With rVV10, we obtain for HfSe$_{2}$Te$_{2}$V (space group P$\bar{6}$m2) a volume of 26 Å³ per atom.

With DFT (r2SCAN), we obtain for AgMg$_{5}$ (space group R32) a states at the Fermi level per eV per atom of its element (Ag 4d) of 0.020.